Computed values

r2SCAN+rVV10 gives BiGdBr6 (space group C2, No. 5) an energy above hull of 13 meV/atom, a cohesive energy of 3.42 eV/atom, a density of 4.98 g/cm³ and a formation energy with spin-orbit coupling of -1.403 eV/atom.
r2SCAN+rVV10 gives Sr6Se5 (space group C2/m, No. 12) an energy above hull of 43 meV/atom, a cohesive energy of 4.42 eV/atom and a density of 4.22 g/cm³.
r2SCAN gives ThRb2F6 (space group P-62m, No. 189) an energy above hull of 0.0 meV/atom, a cohesive energy of 5.29 eV/atom, a density of 5.50 g/cm³ and a formation energy with spin-orbit coupling of -3.877 eV/atom.
r2SCAN gives AmNpRa2O6 (space group Fm-3m, No. 225) an energy above hull of 6 meV/atom, a cohesive energy of 5.86 eV/atom, a density of 9.69 g/cm³ and a formation energy with spin-orbit coupling of -3.210 eV/atom.
r2SCAN+rVV10 gives CdAg2P2S6 (space group C2/c, No. 15) an energy above hull of 0.0 meV/atom, a cohesive energy of 3.41 eV/atom and a density of 4.11 g/cm³.
r2SCAN gives Na2Os4O7(SeO3)4 (space group P-1) an energy above hull of 0.0 meV/atom, a cohesive energy of 4.50 eV/atom, a density of 6.21 g/cm³ and a formation energy with spin-orbit coupling of -1.101 eV/atom.
r2SCAN gives π-YBO3 an energy above hull of 0.0 meV/atom, a cohesive energy of 7.14 eV/atom and a density of 4.50 g/cm³.
r2SCAN predicts that Sn(PO4)(OH) (space group P-1) has an energy above hull of 9 meV/atom, a cohesive energy of 4.87 eV/atom, a density of 4.14 g/cm³ and a formation energy with spin-orbit coupling of -1.969 eV/atom.
r2SCAN+rVV10 gives HfAc2Cs2Se6 (space group C2/m, No. 12) an energy above hull of 65 meV/atom, a cohesive energy of 4.83 eV/atom, a density of 5.54 g/cm³ and a formation energy with spin-orbit coupling of -1.902 eV/atom.
r2SCAN+rVV10 gives AuO (space group C2/m) an energy above hull of 63 meV/atom, a cohesive energy of 3.41 eV/atom, a density of 11.86 g/cm³ and a formation energy with spin-orbit coupling of -0.094 eV/atom.
r2SCAN gives Ga7BN8 (space group Cm, No. 8) an energy above hull of 136 meV/atom, a cohesive energy of 4.63 eV/atom and a density of 5.98 g/cm³.
r2SCAN predicts that ZrKRbF6 (space group P-31c, No. 163) has an energy above hull of 44 meV/atom, a cohesive energy of 5.04 eV/atom and a density of 2.96 g/cm³.